Simulation summary

r2SCAN run on Ba3Co4Ge4 (I-43m) finished: average Bader charge of Ba = 1.16 e, average Bader charge of Co = -0.13 e, average Bader charge of Ge = -0.74 e
r2SCAN run on HfZrPd2 (Pmc21) finished: average Bader charge of Hf = 1.63 e, average Bader charge of Zr = 1.61 e, average Bader charge of Pd = -1.62 e
r2SCAN run on Mn3CoP2 (Pmc2_1) finished: average Bader charge of Mn = 0.68 e, average Bader charge of Co = -0.08 e, average Bader charge of P = -0.99 e
r²SCAN+rVV10 run on Tl2PbZrS4 (C2/c) finished: average Bader charge of Tl = 0.61 e, average Bader charge of Pb = 1.08 e, average Bader charge of Zr = 2.18 e, average Bader charge of S = -1.12 e
r2SCAN run on Y3ScAs4 (P2/c) finished: average Bader charge of Y = 1.82 e, average Bader charge of Sc = 1.71 e, average Bader charge of As = -1.79 e
r2SCAN run on Na3Si3N5 (P-1) finished: average Bader charge of Na = 0.85 e, average Bader charge of Si = 3.14 e, average Bader charge of N = -2.39 e
r²SCAN+rVV10 run on ZrSeS (P3m1) finished: average Bader charge of Zr = 2.11 e, average Bader charge of Se = -0.99 e, average Bader charge of S = -1.12 e
r²SCAN+rVV10 run on C13H13ClN2O3 (P2_1) finished: average Bader charge of C = 0.30 e, average Bader charge of H = 0.22 e, average Bader charge of O = -1.26 e, average Bader charge of N = -1.37 e, average Bader charge of Cl = -0.27 e
r²SCAN+U run on MnVF5·2H2O (Imma) finished: average Bader charge of Mn = 1.67 e, average Bader charge of V = 2.13 e, average Bader charge of O = -1.26 e, average Bader charge of H = 0.64 e, average Bader charge of F = -0.77 e
r2SCAN run on Mg2Zn3Sn (P6_3/mmc) finished: average Bader charge of Mg = 1.54 e, average Bader charge of Zn = -0.51 e, average Bader charge of Sn = -1.56 e
r2SCAN run on Rh4IrZn (Pmmm) finished: average Bader charge of Rh = -0.08 e, average Bader charge of Ir = -0.14 e, average Bader charge of Zn = 0.45 e
r2SCAN run on Rb2K5Au5O2 (Immm) finished: average Bader charge of Rb = 0.78 e, average Bader charge of K = 0.80 e, average Bader charge of Au = -0.61 e, average Bader charge of O = -1.24 e
r²SCAN+rVV10 run on Na3ScPu2Se6 (C2/m) finished: average Bader charge of Na = 0.86 e, average Bader charge of Sc = 1.82 e, average Bader charge of Pu = 1.72 e, average Bader charge of Se = -1.31 e
r2SCAN run on K3Sc3ZrS8 (R-3m) finished: average Bader charge of K = 0.82 e, average Bader charge of Sc = 1.89 e, average Bader charge of Zr = 2.23 e, average Bader charge of S = -1.30 e
r2SCAN run on V3GaC2 (P6_3/mmc) finished: average Bader charge of V = 1.33 e, average Bader charge of Ga = -0.59 e, average Bader charge of C = -1.70 e
r2SCAN run on Nb6WMo5 (Immm) finished: average Bader charge of Nb = 0.59 e, average Bader charge of W = -0.84 e, average Bader charge of Mo = -0.54 e
r2SCAN run on VFeB3 (Cmcm) finished: average Bader charge of V = 1.32 e, average Bader charge of Fe = 0.47 e, average Bader charge of B = -0.60 e
r²SCAN+rVV10 run on C10H14N4O2 (Cc) finished: average Bader charge of C = 0.36 e, average Bader charge of H = 0.15 e, average Bader charge of O = -1.24 e, average Bader charge of N = -0.82 e
r2SCAN run on Ti5Si (R32) finished: average Bader charge of Ti = 0.40 e, average Bader charge of Si = -1.98 e
r²SCAN+rVV10 run on C16H11Cl2CuN3O2 (P-1) finished: average Bader charge of Cu = 1.06 e, average Bader charge of C = 0.28 e, average Bader charge of O = -1.19 e, average Bader charge of N = -1.01 e, average Bader charge of H = 0.10 e, average Bader charge of Cl = -0.63 e
r2SCAN run on Sr5LaIn6 (Cmmm) finished: average Bader charge of Sr = 1.28 e, average Bader charge of La = 1.24 e, average Bader charge of In = -1.27 e
r2SCAN run on CaMg5 (Cmmm) finished: average Bader charge of Ca = 1.19 e, average Bader charge of Mg = -0.24 e
r²SCAN+rVV10 run on C20H20I2N8 (P-1) finished: average Bader charge of C = 0.34 e, average Bader charge of N = -1.31 e, average Bader charge of I = 0.41 e
r2SCAN run on AgInF4 (C2/c) finished: average Bader charge of Ag = 0.82 e, average Bader charge of In = 2.19 e, average Bader charge of F = -0.75 e
r²SCAN+U run on Cs4NaPu3O12 (I4/m) finished: average Bader charge of Cs = 0.86 e, average Bader charge of Na = 0.91 e, average Bader charge of Pu = 2.70 e, average Bader charge of O = -1.04 e
r²SCAN+U run on Na2U2O5F2 (I4/mmm) finished: average Bader charge of Na = 0.90 e, average Bader charge of U = 2.92 e, average Bader charge of O = -1.21 e, average Bader charge of F = -0.79 e
r2SCAN run on CoNiZn6 (I4/mmm) finished: average Bader charge of Co = -0.07 e, average Bader charge of Ni = -0.33 e, average Bader charge of Zn = 0.07 e
r2SCAN run on BaMg2Au3 (Cmcm) finished: average Bader charge of Ba = 1.36 e, average Bader charge of Mg = 1.54 e, average Bader charge of Au = -1.48 e
r2SCAN run on BaCe2ZnS5 (I4/mcm) finished: average Bader charge of Ba = 1.54 e, average Bader charge of Ce = 1.87 e, average Bader charge of Zn = 0.94 e, average Bader charge of S = -1.24 e
r2SCAN run on CaY4 (I4/m) finished: average Bader charge of Ca = 1.09 e, average Bader charge of Y = -0.20 e
r²SCAN+U run on Bi2NiO6 (Pnnm) finished: average Bader charge of Bi = 2.58 e, average Bader charge of Ni = 1.39 e, average Bader charge of O = -1.09 e
r2SCAN run on Zr5SbAs2 (I4/mcm) finished: average Bader charge of Zr = 1.05 e, average Bader charge of Sb = -1.85 e, average Bader charge of As = -1.71 e